{"compound": "orthorhombic SnWO4", "method": "DFT (r2SCAN)", "total spin moment per formula unit [μB]": 0.00}
{"compound": "Tl2Se2S", "space_group": "Cmc21", "method": "r²SCAN+rVV10", "total spin moment per formula unit [μB]": 0.00}
{"compound": "NbAl", "space_group": "P4/mmm", "method": "DFT (r2SCAN)", "total spin moment per formula unit [μB]": 0.00}
{"compound": "CoSnF6", "space_group": "R-3", "method": "AM05", "remark": "other calculations of this phase find no net moment", "total spin moment per formula unit [μB]": 3.00}
{"compound": "Y4ZrIn3", "space_group": "P-31m", "method": "DFT (r2SCAN)", "total spin moment per formula unit [μB]": 0.00}
{"compound": "CsLaPo2", "space_group": "R3m", "method": "HSEsol", "total spin moment per formula unit [μB]": 0.00}
{"compound": "HfPdFeGa", "space_group": "I-4m2", "method": "DFT (PBEsol)", "total spin moment per formula unit [μB]": 0.00}
{"compound": "AgBi5Ta4O18", "space_group": "Cm", "method": "hybrid DFT (HSE06)", "total spin moment per formula unit [μB]": 0.00}
{"compound": "Mg2VF6", "space_group": "P42/mnm", "method": "r²SCAN+U", "total spin moment per formula unit [μB]": 3.00}
{"compound": "CrMo2Co5", "space_group": "Cmmm", "method": "DFT (r2SCAN)", "remark": "doubtful; another spin order may be lower", "total spin moment per formula unit [μB]": 2.41}
{"compound": "TaBeB", "space_group": "I41md", "method": "DFT (r2SCAN)", "total spin moment per formula unit [μB]": 0.00}
{"compound": "RaHBr", "space_group": "P4/nmm", "method": "DFT (r2SCAN)", "total spin moment per formula unit [μB]": 0.00}
{"compound": "W3BeB3", "space_group": "Cmcm", "method": "DFT (r2SCAN)", "total spin moment per formula unit [μB]": 0.00}
{"compound": "Tl3(TeO3)F", "space_group": "R3", "method": "DFT (r2SCAN)", "total spin moment per formula unit [μB]": 0.00}
{"compound": "Li3YP2", "space_group": "P-3m1", "method": "DFT (r2SCAN)", "total spin moment per formula unit [μB]": 0.00}
{"compound": "Ta3Ni7", "space_group": "P-1", "method": "DFT (r2SCAN)", "total spin moment per formula unit [μB]": 0.00}
{"compound": "Ce3EuErN5", "space_group": "C2/m", "method": "DFT (r2SCAN)", "remark": "4f moments left out", "total spin moment per formula unit [μB]": 8.46}
{"compound": "RbMnP", "space_group": "P4/nmm", "method": "hybrid DFT (HSE06)", "total spin moment per formula unit [μB]": 0.00}
{"compound": "B2S", "space_group": "I41/amd", "method": "DFT (r2SCAN)", "total spin moment per formula unit [μB]": 0.00}
{"compound": "LaMnAsO6", "space_group": "P312", "method": "DFT (PBEsol)", "remark": "other calculations of this phase find no net moment", "total spin moment per formula unit [μB]": 3.00}
{"compound": "Heusler Co2VGa", "method": "vdW-DF3-opt2", "total spin moment per formula unit [μB]": 2.0}
{"compound": "Au2GeTe2S", "space_group": "Cmc21", "method": "HSE06+D3", "total spin moment per formula unit [μB]": 0.00}
{"compound": "Ti5Si3C", "space_group": "P63/mcm", "method": "DFT (r2SCAN)", "total spin moment per formula unit [μB]": 0.00}
{"compound": "BeHgSi2As4", "space_group": "I-4", "method": "hybrid DFT (HSE06)", "total spin moment per formula unit [μB]": 0.00}